tetragonal MgFeRhO4 [P4122] / r²SCAN+U / bandgap pressure coefficient αP: 4.3 meV/GPa / calculated band-gap deformation potential dE_g/d ln V: -0.83 eV / calculated slope of the minimum direct gap vs. ln(V/V0): -0.83 eV / logarithmic volume derivative of the magnetic moment: 0.06 / bulk modulus (K): 194 GPa
VW2Se2S4 [P3m1] / r²SCAN+rVV10 / bandgap pressure coefficient αP: -61.3 meV/GPa / calculated band-gap deformation potential dE_g/d ln V: 2.13 eV / logarithmic volume derivative of the magnetic moment: 0.42 / bulk modulus (K): 34.8 GPa
triclinic RuMo2S4 [P-1] / r2SCAN / bandgap pressure coefficient αP: -36.8 meV/GPa / calculated band-gap deformation potential dE_g/d ln V: 1.95 eV / calculated slope of the minimum direct gap vs. ln(V/V0): 1.95 eV / bulk modulus (K): 53.0 GPa
trigonal SrIrSbO6 [P-31c] / r2SCAN / bandgap pressure coefficient αP: -1.8 meV/GPa / calculated band-gap deformation potential dE_g/d ln V: 0.16 eV / calculated slope of the minimum direct gap vs. ln(V/V0): 0.07 eV / logarithmic volume derivative of the magnetic moment: 0.09 / bulk modulus (K): 90.6 GPa